Calculated properties

TiRh2 (space group Cmmm) | HSE06 | unit-cell volume (Z = 4): 168.7 Å³